DFT results

With HSE06 with spin–orbit coupling, we obtain for electron transport in AuInTe2 (I-42m, No. 121) a Seebeck coefficient at 900 K (doping 1e+18 per cm³) of -555 μV/K, a Seebeck coefficient at 900 K (doping 1e+19 per cm³) of -362 μV/K, a Seebeck coefficient at 900 K (doping 1e+20 per cm³) of -198 μV/K and a Seebeck coefficient at 900 K (doping 1e+21 per cm³) of -74 μV/K. With HSE06 with spin–orbit coupling, we obtain for mobile holes (h⁺) in kesterite copper zinc germanium sulfide a Seebeck coefficient at 900 K (doping 1e+18 per cm³) of 743 μV/K, a Seebeck coefficient at 900 K (doping 1e+19 per cm³) of 545 μV/K, a Seebeck coefficient at 900 K (doping 1e+20 per cm³) of 349 μV/K and a Seebeck coefficient at 900 K (doping 1e+21 per cm³) of 166 μV/K. Calculations on electrons in AgZn2InS4 (I-42m) with r²SCAN with spin–orbit coupling yield a Seebeck coefficient at 900 K (doping 1e+18 per cm³) of -420 μV/K, a Seebeck coefficient at 900 K (doping 1e+19 per cm³) of -229 μV/K and a Seebeck coefficient at 900 K (doping 1e+20 per cm³) of -85 μV/K. With r²SCAN with spin–orbit coupling, we obtain for mobile holes (h⁺) in NaNiIO6 (P312, No. 149) (remark: The holes are so heavy that they may hop rather than move in bands, which the calculation assumes) a Seebeck coefficient at 900 K (doping 1e+18 per cm³) of 864 μV/K, a Seebeck coefficient at 900 K (doping 1e+19 per cm³) of 671 μV/K, a Seebeck coefficient at 900 K (doping 1e+20 per cm³) of 473 μV/K and a Seebeck coefficient at 900 K (doping 1e+21 per cm³) of 276 μV/K. Calculations on mobile holes (h⁺) in Ag2CdSiTe3S (Cm, No. 8) with HSE06 with spin–orbit coupling yield a Seebeck coefficient at 900 K (doping 1e+18 per cm³) of 664 μV/K, a Seebeck coefficient at 900 K (doping 1e+19 per cm³) of 470 μV/K, a Seebeck coefficient at 900 K (doping 1e+20 per cm³) of 279 μV/K and a Seebeck coefficient at 900 K (doping 1e+21 per cm³) of 117 μV/K. Calculations on mobile holes (h⁺) in CdIn2GeAs4 (I-42m, No. 121) with HSE06 with spin–orbit coupling yield a Seebeck coefficient at 900 K (doping 1e+18 per cm³) of 17 μV/K, a Seebeck coefficient at 900 K (doping 1e+19 per cm³) of 398 μV/K, a Seebeck coefficient at 900 K (doping 1e+20 per cm³) of 238 μV/K and a Seebeck coefficient at 900 K (doping 1e+21 per cm³) of 104 μV/K. Calculations on mobile holes (h⁺) in tantalum pentoxide (Pmmn, No. 59) with r²SCAN with spin–orbit coupling yield a Seebeck coefficient at 900 K (doping 1e+18 per cm³) of 802 μV/K, a Seebeck coefficient at 900 K (doping 1e+19 per cm³) of 604 μV/K, a Seebeck coefficient at 900 K (doping 1e+20 per cm³) of 406 μV/K and a Seebeck coefficient at 900 K (doping 1e+21 per cm³) of 215 μV/K. Calculations on electrons in Ag2In2SiS6 (Cc) with HSE06 with spin–orbit coupling yield a Seebeck coefficient at 900 K (doping 1e+18 per cm³) of -464 μV/K, a Seebeck coefficient at 900 K (doping 1e+19 per cm³) of -270 μV/K and a Seebeck coefficient at 900 K (doping 1e+20 per cm³) of -108 μV/K. With HSE06 with spin–orbit coupling, we obtain for electron transport in orthorhombic lanthanum dititanate (Cmc21, No. 36) a Seebeck coefficient at 900 K (doping 1e+18 per cm³) of -724 μV/K, a Seebeck coefficient at 900 K (doping 1e+19 per cm³) of -526 μV/K, a Seebeck coefficient at 900 K (doping 1e+20 per cm³) of -330 μV/K and a Seebeck coefficient at 900 K (doping 1e+21 per cm³) of -151 μV/K. With HSE06 with spin–orbit coupling, we obtain for electron transport in KZn(CO3)F (P-6c2, No. 188) a Seebeck coefficient at 900 K (doping 1e+18 per cm³) of -568 μV/K, a Seebeck coefficient at 900 K (doping 1e+19 per cm³) of -370 μV/K and a Seebeck coefficient at 900 K (doping 1e+20 per cm³) of -183 μV/K. Calculations on mobile holes (h⁺) in CaGeF6 (R-3, No. 148) with r²SCAN with spin–orbit coupling (remark: The holes are so heavy that they may hop rather than move in bands, which the calculation assumes) yield a Seebeck coefficient at 900 K (doping 1e+18 per cm³) of 976 μV/K, a Seebeck coefficient at 900 K (doping 1e+19 per cm³) of 778 μV/K, a Seebeck coefficient at 900 K (doping 1e+20 per cm³) of 580 μV/K and a Seebeck coefficient at 900 K (doping 1e+21 per cm³) of 381 μV/K. Calculations on mobile holes (h⁺) in bismuth sulfide (C2/m, No. 12) with r²SCAN with spin–orbit coupling (remark: The undoped crystal's own electrons and holes change the coefficient by 10 μV/K or more up to 10¹⁹ per cm³ at 600 K and up to 10²⁰ at 900 K, and the second set's often at heavier doping and lower temperature too. Those values, of which some even have their sign reversed, hang on the gap, and on giving electrons and holes the same relaxation time. r2SCAN usually makes a gap too narrow. HSE06 gives these bands a gap of 0.62 eV) yield a Seebeck coefficient at 900 K (doping 1e+18 per cm³) of -133 μV/K, a Seebeck coefficient at 900 K (doping 1e+19 per cm³) of 70 μV/K, a Seebeck coefficient at 900 K (doping 1e+20 per cm³) of 269 μV/K and a Seebeck coefficient at 900 K (doping 1e+21 per cm³) of 120 μV/K. With HSE06 with spin–orbit coupling, we obtain for electron transport in rock salt barium oxide (Fm-3m, No. 225) a Seebeck coefficient at 900 K (doping 1e+18 per cm³) of -655 μV/K, a Seebeck coefficient at 900 K (doping 1e+19 per cm³) of -457 μV/K, a Seebeck coefficient at 900 K (doping 1e+20 per cm³) of -263 μV/K and a Seebeck coefficient at 900 K (doping 1e+21 per cm³) of -98 μV/K. With HSE06 with spin–orbit coupling, we obtain for electron transport in strontium zirconium selenide (Pnma, No. 62) a Seebeck coefficient at 900 K (doping 1e+18 per cm³) of -284 μV/K, a Seebeck coefficient at 900 K (doping 1e+19 per cm³) of -381 μV/K, a Seebeck coefficient at 900 K (doping 1e+20 per cm³) of -199 μV/K and a Seebeck coefficient at 900 K (doping 1e+21 per cm³) of -54 μV/K. With HSE06 with spin–orbit coupling, we obtain for electron transport in Ba3Ir(CN)3 (P63/m, No. 176) a Seebeck coefficient at 900 K (doping 1e+18 per cm³) of -574 μV/K, a Seebeck coefficient at 900 K (doping 1e+19 per cm³) of -394 μV/K, a Seebeck coefficient at 900 K (doping 1e+20 per cm³) of -205 μV/K and a Seebeck coefficient at 900 K (doping 1e+21 per cm³) of -63 μV/K. Calculations on electron transport in silver copper sulfide (Cmcm, No. 63) with r²SCAN with spin–orbit coupling (remark: The undoped crystal's own electrons and holes change the coefficient by 10 μV/K or more up to 10¹⁹ per cm³ at 600 K and up to 10¹⁹ at 900 K, and the second set's often at heavier doping and lower temperature too. Those values hang on the gap, and on giving electrons and holes the same relaxation time. r2SCAN usually makes a gap too narrow. HSE06 gives these bands a gap of 1.04 eV) yield a Seebeck coefficient at 900 K (doping 1e+19 per cm³) of -228 μV/K, a Seebeck coefficient at 900 K (doping 1e+20 per cm³) of -311 μV/K and a Seebeck coefficient at 900 K (doping 1e+21 per cm³) of -133 μV/K. With r²SCAN with spin–orbit coupling, we obtain for electrons in Ca3Sn2O7 (Cmcm) a Seebeck coefficient at 900 K (doping 1e+18 per cm³) of -534 μV/K, a Seebeck coefficient at 900 K (doping 1e+19 per cm³) of -338 μV/K and a Seebeck coefficient at 900 K (doping 1e+20 per cm³) of -156 μV/K. Calculations on mobile holes (h⁺) in KAlH4P4O14 (P-1, No. 2) with HSE06 with spin–orbit coupling yield a Seebeck coefficient at 900 K (doping 1e+18 per cm³) of 805 μV/K, a Seebeck coefficient at 900 K (doping 1e+19 per cm³) of 607 μV/K, a Seebeck coefficient at 900 K (doping 1e+20 per cm³) of 408 μV/K and a Seebeck coefficient at 900 K (doping 1e+21 per cm³) of 207 μV/K. With r²SCAN with spin–orbit coupling, we obtain for electron transport in La2CuSbS5 (Ima2, No. 46) a Seebeck coefficient at 900 K (doping 1e+18 per cm³) of -712 μV/K, a Seebeck coefficient at 900 K (doping 1e+19 per cm³) of -513 μV/K, a Seebeck coefficient at 900 K (doping 1e+20 per cm³) of -316 μV/K and a Seebeck coefficient at 900 K (doping 1e+21 per cm³) of -122 μV/K. With HSE06 with spin–orbit coupling, we obtain for electron transport in Ge3SeS2 (P21/m, No. 11) a Seebeck coefficient at 900 K (doping 1e+18 per cm³) of -557 μV/K, a Seebeck coefficient at 900 K (doping 1e+19 per cm³) of -413 μV/K, a Seebeck coefficient at 900 K (doping 1e+20 per cm³) of -241 μV/K and a Seebeck coefficient at 900 K (doping 1e+21 per cm³) of -126 μV/K. With r²SCAN with spin–orbit coupling, we obtain for electron transport in AgScF4 (P21/c, No. 14) a Seebeck coefficient at 900 K (doping 1e+18 per cm³) of -580 μV/K, a Seebeck coefficient at 900 K (doping 1e+19 per cm³) of -383 μV/K, a Seebeck coefficient at 900 K (doping 1e+20 per cm³) of -195 μV/K and a Seebeck coefficient at 900 K (doping 1e+21 per cm³) of -61 μV/K. Calculations on holes in W3Te2Se4 (P-6m2) with HSE06 with spin–orbit coupling yield a Seebeck coefficient at 900 K (doping 1e+19 per cm³) of 345 μV/K, a Seebeck coefficient at 900 K (doping 1e+20 per cm³) of 186 μV/K and a Seebeck coefficient at 900 K (doping 1e+21 per cm³) of 119 μV/K. With HSE06 hybrid DFT, we obtain for electron transport in Sm2SCl4 (C2/c, No. 15) a Seebeck coefficient at 900 K (doping 1e+18 per cm³) of -780 μV/K, a Seebeck coefficient at 900 K (doping 1e+19 per cm³) of -582 μV/K, a Seebeck coefficient at 900 K (doping 1e+20 per cm³) of -384 μV/K and a Seebeck coefficient at 900 K (doping 1e+21 per cm³) of -185 μV/K. Calculations on electron transport in Nb2P4O15 (P21, No. 4) with HSE06 with spin–orbit coupling (remark: The electrons are so heavy that they may hop rather than move in bands, which the calculation assumes) yield a Seebeck coefficient at 900 K (doping 1e+18 per cm³) of -731 μV/K, a Seebeck coefficient at 900 K (doping 1e+19 per cm³) of -533 μV/K, a Seebeck coefficient at 900 K (doping 1e+20 per cm³) of -334 μV/K and a Seebeck coefficient at 900 K (doping 1e+21 per cm³) of -129 μV/K. Calculations on electron transport in Ba2AgScO4 (P4/mmm, No. 123) with r²SCAN with spin–orbit coupling yield a Seebeck coefficient at 900 K (doping 1e+18 per cm³) of -750 μV/K, a Seebeck coefficient at 900 K (doping 1e+19 per cm³) of -552 μV/K, a Seebeck coefficient at 900 K (doping 1e+20 per cm³) of -354 μV/K and a Seebeck coefficient at 900 K (doping 1e+21 per cm³) of -161 μV/K. With HSE06 with spin–orbit coupling, we obtain for electrons in La2ZnPdO6 (P21/c) a Seebeck coefficient at 900 K (doping 1e+18 per cm³) of -740 μV/K, a Seebeck coefficient at 900 K (doping 1e+19 per cm³) of -541 μV/K, a Seebeck coefficient at 900 K (doping 1e+20 per cm³) of -344 μV/K and a Seebeck coefficient at 900 K (doping 1e+21 per cm³) of -156 μV/K. With HSE06 with spin–orbit coupling, we obtain for mobile holes (h⁺) in BaMgS2 (Pmmn, No. 59) a Seebeck coefficient at 900 K (doping 1e+18 per cm³) of 781 μV/K, a Seebeck coefficient at 900 K (doping 1e+19 per cm³) of 583 μV/K, a Seebeck coefficient at 900 K (doping 1e+20 per cm³) of 389 μV/K and a Seebeck coefficient at 900 K (doping 1e+21 per cm³) of 214 μV/K. Calculations on holes in SnS2 (Fd-3m) with r²SCAN with spin–orbit coupling yield a Seebeck coefficient at 900 K (doping 1e+18 per cm³) of 854 μV/K, a Seebeck coefficient at 900 K (doping 1e+19 per cm³) of 663 μV/K, a Seebeck coefficient at 900 K (doping 1e+20 per cm³) of 465 μV/K and a Seebeck coefficient at 900 K (doping 1e+21 per cm³) of 267 μV/K. Calculations on mobile holes (h⁺) in Sr2Bi2O7 (Imma, No. 74) with r²SCAN with spin–orbit coupling (remark: The undoped crystal's own electrons and holes change the coefficient by 10 μV/K or more up to 10¹⁸ per cm³ at 600 K and up to 10¹⁹ at 900 K, and the second set's often at heavier doping and lower temperature too. Those values, of which some even have their sign reversed, hang on the gap, and on giving electrons and holes the same relaxation time. r2SCAN usually makes a gap too narrow. HSE06 gives these bands a gap of 1.71 eV) yield a Seebeck coefficient at 900 K (doping 1e+18 per cm³) of -312 μV/K, a Seebeck coefficient at 900 K (doping 1e+19 per cm³) of 450 μV/K, a Seebeck coefficient at 900 K (doping 1e+20 per cm³) of 400 μV/K and a Seebeck coefficient at 900 K (doping 1e+21 per cm³) of 206 μV/K. With HSE06 with spin–orbit coupling, we obtain for electrons in BaCa(BO3)F (Cm) a Seebeck coefficient at 900 K (doping 1e+18 per cm³) of -558 μV/K, a Seebeck coefficient at 900 K (doping 1e+19 per cm³) of -361 μV/K and a Seebeck coefficient at 900 K (doping 1e+20 per cm³) of -175 μV/K. With r²SCAN with spin–orbit coupling, we obtain for mobile holes (h⁺) in ordered CuGa0.5Al0.5S2 (I-4, No. 82) a Seebeck coefficient at 900 K (doping 1e+18 per cm³) of 781 μV/K, a Seebeck coefficient at 900 K (doping 1e+19 per cm³) of 583 μV/K, a Seebeck coefficient at 900 K (doping 1e+20 per cm³) of 388 μV/K and a Seebeck coefficient at 900 K (doping 1e+21 per cm³) of 206 μV/K. With HSE06 with spin–orbit coupling, we obtain for mobile holes (h⁺) in AgAsO3 (C2/m, No. 12) a Seebeck coefficient at 900 K (doping 1e+18 per cm³) of 740 μV/K, a Seebeck coefficient at 900 K (doping 1e+19 per cm³) of 541 μV/K, a Seebeck coefficient at 900 K (doping 1e+20 per cm³) of 344 μV/K and a Seebeck coefficient at 900 K (doping 1e+21 per cm³) of 154 μV/K.